DFT results

the scheelite-type BaWO4 (001) surface (space group I41/a, tetragonal) (2 O termination above BaW) was studied in r2SCAN meta-GGA, where its change in distance of the outermost O atoms from the slab midplane on relaxation equals -0.12 Å.